DFT results

formula & symmetry & functional & result \\
\hline
Ti2Te & P63/mmc & AM05 & unit cell volume 118.0 Å³; number of atoms in the cell 6 \\
Sn$_{2}$InAuNi$_{8}$ & No. 156 & r²SCAN+SOC & unit cell volume 161.0 Å³; number of formula units Z 1 \\
ZnCd$_{2}$Te$_{3}$ & No. 9 & PBEsol & unit cell volume (24 atoms) 765.8 Å³; volume per atom 31.91 Å³ \\
BiInCs$_{2}$Br$_{6}$ & No. 225 & HSE06 & unit cell volume (40 atoms) 1687 Å³; volume per atom 42.19 Å³ \\
HgAgNaSiSeTe$_{3}$ & No. 1 & PBEsol+D3 & unit cell volume (Z = 1) 222.5 Å³ \\
Sr6SnSiNF & F-43m & HSE06 & unit cell volume (Z = 4) 1103 Å³ \\
OsMgSi & No. 129 & PBE & unit cell volume 102.3 Å³; number of formula units Z 2 \\
GaSc$_{3}$LuN$_{5}$ & No. 160 & PET-OMat-S (machine-learned potential) & unit cell volume (hexagonal axes) 346.7 Å³; number of atoms in the cell 30; volume per atom 11.56 Å³ \\
Al$_{2}$Sc$_{2}$C$_{2}$Ge & No. 160 & PBEsol & unit cell volume (hexagonal axes) 340.9 Å³; number of formula units Z 3 \\
InMoO$_{4}$ & No. 109 & HSE06 & unit cell volume 292.9 Å³; number of atoms in the cell 24 \\
Sn$_{2}$CO$_{6}$ & No. 21 & PBEsol+D3(BJ) & unit cell volume (Z = 2) 289.5 Å³ \\
RuSrH$_{3}$ & No. 221 & r2SCAN & unit cell volume (5 atoms) 52.70 Å³ \\